Computed values

Pt7Ni4 (P-1) | DFT (r2SCAN) | unit cell volume (Z = 1) 153.3 Å³
HfZrCN (P4/mmm) | DFT-PBEsol | cell volume (Z = 1) 48.08 Å³ | volume per atom 12.02 Å³
Pb3B2O6 (C2/m) | hybrid DFT (HSE06) | unit cell volume (22 atoms) 353.3 Å³
PtCaGe2 (R-3m) | MACE-MPA-0 (machine-learned potential) | unit cell volume (hexagonal axes) 246.2 Å³ | number of atoms in the cell 12 | volume per atom 20.52 Å³
NaScTi2O6 (Pmc21) | hybrid DFT (HSE06) | unit-cell volume (Z = 2) 207.4 Å³ | volume per atom 10.37 Å³
CrTaN2 (P4/mmm) | DFT-PBEsol | cell volume V 38.66 Å³ | number of formula units Z 1
V3NbO10 (P2_1) | r²SCAN+U | cell volume 431.2 Å³ | number of atoms in the cell 28
GaPt2Ca2 (C2/c) | DFT (r2SCAN) | unit cell volume 421.4 Å³ | number of atoms in the cell 20 | volume per atom 21.07 Å³
Zn2MoZr3 (Cmmm) | hybrid DFT (HSE06) | cell volume V (Z = 2) 223.4 Å³
Ca2IrAs (Amm2) | r²SCAN+rVV10 | cell volume V (Z = 2) 184.9 Å³
ReCl4 (Cmce) | r²SCAN+rVV10 | cell volume (Z = 4) 456.6 Å³
Cu2Sr4O7 (P2_1/c) | r²SCAN+U | conventional cell volume 360.6 Å³ | number of formula units Z 2
Ga2In2AsP3 (Pmm2) | PBEsol0 | volume of the unit cell 183.3 Å³ | number of atoms in the cell 8
Mo2V2O11 (P-1) | DFT (r2SCAN) | unit-cell volume 201.6 Å³ | number of atoms in the cell 15
ScSO4Cl (C2/c) | r²SCAN+rVV10 | volume of the unit cell (Z = 4) 430.6 Å³
DyRuAsO (P4/nmm) | PET-OMat-S (machine-learned potential) | unit cell volume (Z = 2) 131.8 Å³
NaLaS2 (P-3m1) | r²SCAN+rVV10 | conventional cell volume (Z = 3) 305.0 Å³
LaSF (R-3m) | PET-MAD-S 1.6 (machine-learned potential) | volume of the unit cell (hexagonal axes) 420.3 Å³ | number of atoms in the cell 18
Ag2YCa2 (P4/mbm) | DFT (r2SCAN) | unit-cell volume 277.6 Å³ | number of formula units Z 2
Al5NAs2Sb2 (Cm) | DFT (r2SCAN) | unit cell volume (20 atoms) 460.9 Å³
NbHfCSi (R3m) | DFT-PBE | conventional cell volume (hexagonal axes, Z = 3) 178.8 Å³ | volume per atom 14.90 Å³
Cu11IrNi14Co18 (R3m) | DFT (r2SCAN) | cell volume (hexagonal axes, Z = 3) 1440 Å³
RuCr23O72 (Pm) | r²SCAN+rVV10 | cell volume V 1320 Å³ | number of formula units Z 1 | volume per atom 13.75 Å³
BiAgCs2Br6 double perovskite | SevenNet-l3i5 (machine-learned potential) | volume of the unit cell (Z = 4) 1513 Å³ | volume per atom 37.83 Å³
Cu2KO2 (I4_1/amd) | DFT (r2SCAN) | unit cell volume (Z = 4) 328.8 Å³
Al2GaAg (R-3m) | r²SCAN+rVV10 | unit cell volume (hexagonal axes) 196.7 Å³ | number of formula units Z 3
Ga4BP5 (I-4m2) | SCAN+rVV10 | unit cell volume (20 atoms) 364.6 Å³
Ag2K3Cl5 (Imm2) | r²SCAN+rVV10 | volume of the unit cell 523.0 Å³ | number of formula units Z 2
NaGaTe2 (C2/m) | PET-MAD-S 1.6 (machine-learned potential) | unit cell volume (Z = 2) 220.8 Å³
RhPdCuS4 (Imma) | DFT (r2SCAN) | unit-cell volume 481.6 Å³ | number of formula units Z 4
SnCu2GeAs4 (I-4) | SevenNet-0 (machine-learned potential) | unit cell volume 378.0 Å³ | number of atoms in the cell 16
ScCu3In2O6 (C2/m) | DFT-PBEsol | volume of the unit cell (24 atoms) 321.0 Å³ | volume per atom 13.38 Å³